Simulation summary

Q: What does HSE06 + SOC give for conduction-band electrons in MgO4Sc2 [Fd-3m, No. 227]?
A: The maximum S²σ/τ at 300 K is 7.8 ×10¹⁰ W/(m K² s), the maximum S²σ/τ at 600 K is 22 ×10¹⁰ W/(m K² s) and the maximum S²σ/τ at 900 K is 40 ×10¹⁰ W/(m K² s).

Q: What does hybrid DFT (HSE06) give for FMgS [C2/m, No. 12]?
A: The average volume per atom is 17.0 Å3/atom.

Task: estimate the hybrid DFT (HSE06) result for BaIn2P2 [P21/c, No. 14].
Answer: calculated bandgap 1.68 eV

Q: What does DFT (r2SCAN) give for orthorhombic Dy2O5Ti (at 300 K)?
A: The phononic part of the thermal conductivity for heat flow along the crystallographic a axis is 5.8 W/(m K), the κL along b is 10 W/(m K) and the κL along c is 6.3 W/(m K).

Task: estimate the DFT (r2SCAN) result for AlN2Sc [P-4m2, No. 115].
Answer: calculated bandgap 2.50 eV

Q: What does r2SCAN+U give for MgFeHfVO6 [R3]?
A: The max. atomic moment is 3.93 μB, the magnetization is 0.33 T and the FM stabilisation energy against the most favourable competing order is -109.7 meV per magnetic atom.

Q: What does DFT (r2SCAN) give for HgIn2O4 [Fd-3m, No. 227]?
A: The E_form is -1.43 eV/atom.

Task: estimate the DFT (r2SCAN) result for InPt5Sc6 [Cmmm, No. 65].
Answer: spectral width of the hyperbolic regime 0.00 eV and average imaginary part of the interband relative permittivity (800–2500 nm) 28